Compound & Space group & Method & Density of states at the Fermi level [per eV per atom] \\
\hline
Al5 Cr1 Y1 & No. 123 & r²SCAN & 0.36 \\